| Compound | Space group | Method | Result |
|---|---|---|---|
| Ta2O5 | Pmmn | GGA-PBE | cell volume (Z = 2) 198.4 Å³; volume per atom 14.17 Å³ |
| Mg2BN2Cl | C2/c | r²SCAN | cell volume 357.8 Å³; number of formula units Z 4 |
| Sr2AgAuAsPO8 | Amm2 | PBEsol+D3(BJ) | cell volume 397.1 Å³; number of formula units Z 2 |
| Al6Ga2Ru7Li2Na2 | P4/nmm | r2SCAN+rVV10 | cell volume 631.6 Å³; number of atoms in the cell 38; volume per atom 16.62 Å³ |